Calculated properties

CaMg2Ga4 in C2/c / r²SCAN / total magnetic moment per formula unit: 0.00 μB